Calculated properties

rhombohedral KIn(SeO$_4$)$_2$ in R-3 was studied in hybrid DFT (HSE06), where its calculated E$_g$^dir equals 5.08 eV and its calculated energy gap including spin-orbit interaction equals 4.91 eV.
Within r2SCAN+rVV10, tetragonal Ta$_2$W$_3$Si$_{10}$ in I4/mmm is found to have a volume per atom of 13.8 A^3/atom.
Within r2SCAN+rVV10, a-Hf–Al–Si–Zr–O (12.1 at.% Hf, 8 at.% Al, 7.6 at.% Si, 6.9 at.% Zr and 65.3 at.% O) (remark: a learned potential made the glass) is found to have a ρ of 5.714 g/cm³, a Young's modulus E of 119.544 GPa, an average cation coordination of 5.421, an average distance between bonded atoms of 1.971 Å and an energy of formation from the elements of -3.404 eV per atom.
hexagonal EuCuSb in P6$_3$/mmc was studied in DFT (r2SCAN), where its C$_{11}$ equals 130 GPa, its C$_{12}$ equals 38.0 GPa, its C$_{13}$ equals 33.2 GPa, its C$_{33}$ equals 65.1 GPa and its C$_{44}$ equals 36.8 GPa.
Within r2SCAN+rVV10, Cr(110)/ML HfS$_2$ is found to have a work per unit area to rigidly separate the interface of 2.291 J/m², an equilibrium interlayer distance d$_{eq}$ of 1.882 Å, a contact work function of 4.968 eV and a sheet-induced vacuum level shift of 0.081 eV.
Within hybrid DFT (HSE06), orthorhombic GeRuS in Pmn2$_1$ is found to have a calculated E$_g$^dir of 1.67 eV and a calculated energy gap including spin-orbit interaction of 1.29 eV.
The 193Ir Mössbauer spectrum of Cs2IrF6 in P-3m1 was studied in DFT (r2SCAN), where its Ir Mössbauer isomer shift with respect to iridium metal equals -1.62 mm/s.
Within r2SCAN+rVV10, tetragonal CsGdS$_4$ in P4/nbm is found to have a number of electrons in occupied 5p states per Cs atom of 6.0, an occupied Cs 5p band center relative to the valence band maximum of -8.89 eV, a number of electrons in occupied 5d states per Gd atom of 1.9, a number of electrons in occupied 4f states per Gd atom of 7.1, an occupied Gd 4f band center relative to the valence band maximum of -4.92 eV and a number of electrons in occupied 3p states per S atom of 4.5.
tetragonal TiPd$_5$P in P4/mmm was studied in DFT (r2SCAN), where its Ti-3d N(E$_F$) per eV per Ti atom equals 1.07, its Pd-4d N(E$_F$) per eV per Pd atom equals 0.25 and its P-3p N(E$_F$) per eV per P atom equals 0.44.
Within DFT (r2SCAN), tetragonal NbPdBi in I4/mmm is found to have a density of states at the Fermi level with spin-orbit coupling of 0.80 per eV per atom.
monoclinic Ca$_6$Bi$_3$P in P2$_1$/c was studied in r2SCAN+rVV10, where its energy separation between the two highest valence bands equals 0.05 eV.
orthorhombic Y$_2$PdGe$_6$ in Amm2 was studied in DFT (r2SCAN), where its Y-4d N(E$_F$) per eV per Y atom equals 0.33, its Pd-4d N(E$_F$) per eV per Pd atom equals 0.10, its Ge-4s N(E$_F$) per eV per Ge atom equals 0.027 and its Ge-4p N(E$_F$) per eV per Ge atom equals 0.18.